Calculated properties

formula, theory, p-type dopability limit above the valence band edge [eV]
witherite (barium carbonate), "the study of doping limits (r2SCAN, against HSE06's band edges)", 0.27